First-principles data

Calculations on LiCdZnInTe4 (I-4) with hybrid DFT (HSE06) yield a volume of the unit cell of 519.7 Å³ and a number of atoms in the cell of 16.
With DFT (r2SCAN), we obtain for Au2Na3 (P4_2/mnm) a unit cell volume of 464.8 Å³ and a number of atoms in the cell of 20.
With DFT (r2SCAN), we obtain for FeRh2In (R-3m) (remark: not the ground state) a unit-cell volume (hexagonal axes, 12 atoms) of 179.3 Å³.
Calculations on TiHfCP (P4/mmm) with DFT (LDA) yield a volume of the unit cell of 54.69 Å³ and a number of atoms in the cell of 4.
Calculations on Na2Ba (P63/mmc) with PET-OMAD-S (machine-learned potential) yield a conventional cell volume of 524.1 Å³ and a number of formula units Z of 4.
Calculations on Ga2MgS3Se (P1) with hybrid DFT (HSE06) yield a unit cell volume (7 atoms) of 162.9 Å³ and a volume per atom of 23.27 Å³.
Calculations on tetradymite-type Sb2Te2Se (R-3m) with HSEsol yield a unit-cell volume (hexagonal axes) of 449.7 Å³ and a number of atoms in the cell of 15.
With PET-OMat-S (machine-learned potential), we obtain for Al6WNbTi4 (C2/m) a unit cell volume (24 atoms) of 387.2 Å³ and a volume per atom of 16.13 Å³.
With r2SCANh, we obtain for Ba2AsH (P4/nmm) a conventional cell volume of 229.6 Å³, a number of atoms in the cell of 8 and a volume per atom of 28.70 Å³.
Calculations on Ca3AlN3 (P4/mmm) with DFT (r2SCAN) yield a conventional cell volume of 113.5 Å³ and a number of atoms in the cell of 7.
With DFT (PBEsol), we obtain for Ir2Ni2GeSi (P4/mmm) a unit-cell volume of 167.9 Å³ and a number of formula units Z of 2.
Calculations on Rh2SrGe2 (I4/mmm) with LAK yield a volume of the unit cell (10 atoms) of 199.0 Å³ and a volume per atom of 19.90 Å³.